## CoMnSn (space group No. 59)
r²SCAN results
total magnetic moment: 0.00 μB/formula unit

## NiRaSi (space group No. 12)
r²SCAN results
total spin moment: 0.00 μB/formula unit

## LiZnP (space group F-43m)
r²SCAN results
total spin moment: 0.00 μB per formula unit

## LiMgPdSn-type CoCrFeGe
MGGAC results
remark: doubtful; another spin order may be lower
total spin moment: 2.80 μB per formula unit

## Ba₂MnPd₃Sb₄ (space group No. 115)
r2SCAN+rVV10 results
total magnetic moment: 0.00 μB/formula unit

## Mo₂NbO₆Ti (space group No. 146)
LDA results
remark: another spin order may be lower
net moment per formula unit: 0.86 μB

## CuMoO₄ (copper molybdate) (space group No. 63)
MGGAC results
remark: other calculations of this phase find no net moment
net magnetic moment: 1.00 μB/formula unit

## Np₂Y (space group No. 65)
r²SCAN results
magnetic moment per formula unit: 0.00 μB

## Al₂SiTi (space group No. 119)
r²SCAN results
net magnetic moment: 0.00 μB per formula unit

## FeO₆RuSr₂ (space group No. 2)
r2SCAN+U results
net moment: 0.00 μB/formula unit

## NiS₂Zr (space group No. 62)
r²SCAN results
magnetic moment: 0.00 μB/formula unit

## ZnSb2O6 (space group P42/mnm)
r²SCAN results
net magnetic moment: 0.00 μB per formula unit